DFT results

compound	space group	case	functional	remark	result
(1 1 0) B4 Ru4 Y1 surface	No. 142	top layer RuB, then B	r2SCAN	-	E_vac − EF 4.9 eV
Cl6 In1 Pa1 Tl1	No. 163	-	r2SCAN+rVV10	-	6d-projected electron count per Pa site in the occupied bands 2.1; 5f-projected electron count per Pa site in the occupied bands 1.8; centre of gravity of the occupied Pa 5f states with respect to the top of the valence band -1.55 eV; 3p-projected electron count per Cl site in the occupied bands 5.3; centre of gravity of the occupied Cl 3p states with respect to the top of the valence band -4.15 eV
Cu1 Ga8 Zn2	No. 12	-	r2SCAN	-	wavelength of the reflectance dip 570 nm; R_min at the reflectivity dip 76 %
Mg1 Ru1 Sb1	No. 129	-	r2SCAN	-	electric field gradient Vzz at Mg -0.54 ×10²¹ V/m²; ηQ(Mg) 0.00; Mg quadrupolar coupling magnitude 2.61 MHz; highest zero-field quadrupole resonance frequency of the Mg nuclei 0.784 MHz; electric field gradient Vzz at Ru 0.79 ×10²¹ V/m²; ηQ(Ru) 0.00
Br6 K3 Na1 V1	No. 166	-	r2SCAN+U+rVV10 shifted to the HSE06 gap	-	refractive index at 589 nm (E ⊥ c) 1.72; c-axis refractive index at 589 nm 1.71
(1 1 0) Cr4 In1 Mg1 Se8 surface	No. 216	top layer a half-occupied layer of Se, then MgInCr2Se4, 2 Se and Cr	r2SCAN	-	E_vac − EF 5.2 eV
Ba1 O15 Pb4 Ti3 Zr2	No. 6	-	r2SCAN	-	Ti–O nearest-neighbor distance 1.75 Å; Zr–O nearest-neighbor distance 1.97 Å; Pb–O nearest-neighbor distance 2.40 Å; Ba–O nearest-neighbor distance 2.79 Å
Cl4 Ti1	No. 14	-	r2SCAN0	-	a-axis lattice constant 9.948 Å; b-axis lattice constant 6.650 Å; lattice parameter c 9.975 Å; beta 102.09 °
P3 Te4 Y8 Zn1	No. 166	-	r2SCAN+rVV10	-	imaginary part of the interband dielectric function at 3 eV 8.1; imaginary part of the interband dielectric function at 5 eV 9.5
Ir4 Nb3 Ti1	No. 123	-	r2SCAN	-	bulk modulus B0 268 GPa
GaSnSe2	I4/mcm	-	r2SCAN+rVV10	-	bulk modulus B0 40 GPa
C2 Cr3 Ga2 Ti1	No. 156	-	r2SCAN+SOC	-	local orbital moment on Ti for spin quantisation along the c axis -0.003 μB; Ti orbital magnetic moment (spin quantization axis along a) -0.004 μB
(1 0 0) Cu8 Si1 surface	No. 139	15.0 Å film	HSE06	-	electronic DOS in a window of about ±0.2 eV centered on the Fermi energy 0.230 states/eV per atom
C4 Nb2 Si1 Ta1	No. 156	at 4.5 GPa	PET-OMat-S (machine-learned potential)	without LO-TO splitting	highest-frequency Γ mode without LO–TO splitting 708 cm-1
CuSbO3F	P-1	at 600 K	r2SCAN	-	median free path of the heat carriers 19 nm; median group velocity of heat-carrying phonons 3.0 km s⁻¹; median phonon scattering time for heat-carrying modes 5.1 ps
C12H12Br2Cl2CuN2	No. 2	-	HSE06	-	magnitude of the largest Cu magnetic moment within atomic spheres 0.61 μB
Cr2 Mn3 O24 P6 V1	No. 1	-	r2SCAN+U	-	bulk modulus B0 141 GPa
junction between β-(Al0.375Ga0.625)2O3 and β-Al0.5In0.25Ga1.25O3 (substrate: β-Ga2O3(−201))	-	-	a dielectric-dependent hybrid+SOC	this method failed a lab check: barrier for holes	valence band lineup (β-(Al0.375Ga0.625)2O3 measured from β-Al0.5In0.25Ga1.25O3) -0.268 eV
F6 K2 Na1 Ti1	No. 71	-	r2SCAN+SOC	-	spin magnetization 0.08 T
In1 La1 Mg1 Te3	No. 63	-	r2SCAN+rVV10	elastically unstable	elastic stiffness C44 -1.7 GPa; elastic stiffness C55 20.6 GPa; elastic stiffness C66 18.1 GPa
Mo2Ru7Co3	Pm	+6.75% shear strain between [100] and [010]	HSE06	-	net magnetization 0.4 μB per atom
Bi1 Sb1 Te3	No. 11	-	HSE06+SOC	-	undoped electrical conductivity over relaxation time at room temperature 0.0071 ×10¹⁸ per Ω m s; undoped electrical conductivity over relaxation time at 600 K 0.48 ×10¹⁸ per Ω m s; undoped electrical conductivity over relaxation time at 900 K 2.2 ×10¹⁸ per Ω m s
Al2 Ru3 Sc1	No. 65	-	r2SCAN	the magnetic order is undecided	largest local moment 0.20 μB; magnetization 0.06 T; magnitude of the spin polarization at the Fermi level 12 %; magnetic energy difference ΔE = E_other − EFM (lowest-energy other order) 1 meV per magnetic atom
Sr2Al7Ge	P4mm	-	r2SCAN	-	E_f -0.3 eV atom⁻¹